{"compound": "CaTiNi2", "space_group": "P4/mmm", "method": "r²SCAN", "unit cell volume [Å³]": 65.08, "number of atoms in the cell": 4}
{"compound": "Co4HfZrSi4", "space_group": "C2/m", "method": "GGA-PBEsol", "unit cell volume [Å³]": 262.8, "number of formula units Z": 2}
{"compound": "KUTaO6", "space_group": "F-43m", "method": "r²SCAN", "unit cell volume (Z = 4) [Å³]": 538.2}
{"compound": "MgInMnCl6", "space_group": "P312", "method": "GGA-PBEsol", "unit cell volume (Z = 1) [Å³]": 210.6}